Calculated properties

- ScPd2Pb in Fm-3m, (111) surface, ending in half a plane of Pb over Pd: r²SCAN surface energy 1.20 J/m2
- orthorhombic NbUO₅ in No. 17: r²SCAN+U hole mass (along a) 26 m_e, hole mass (along c) 35 m_e
- trigonal Ti₂ScBa₃O₈ in No. 164: r²SCAN+U formation energy -3.30 eV/atom
- monoclinic BiTl₂CsF₆ in No. 14: r²SCAN energy above hull 43 meV/atom, cohesive energy 3.61 eV/atom, density 6.37 g/cm³, formation energy with spin-orbit coupling -2.274 eV/atom
- trigonal CuSrTeO₆ in No. 163, +2.4% (0001) biaxial strain, out-of-plane dimension fixed: PET-OMat-S (machine-learned potential) energy relative to the unstrained cell 12.44 meV/atom, mean in-plane stress, positive in tension 5.524 GPa
- Ba2MgAs2 in Cmc21: HSE06 calculated least direct gap 1.56 eV, calculated band gap with spin-orbit coupling 1.42 eV
- rhombohedral Ru (ruthenium) in No. 166, (11-20) surface, film thickness 6.7 Å: SG4 (remark: doubtful: it includes the strain energy of another functional's geometry) surface energy 3.73 J/m2
- tetragonal OsNaRbO₄ in No. 82: r²SCAN shifted to the HSE06 gap calculated onset above band gap 0.16 eV, onset of direct absorption at 10 per μm 2.82 eV, direct absorption at 589 nm 0.00 per μm, efficiency of an ideal solar cell 0.5 μm thick by direct absorption 5.3 %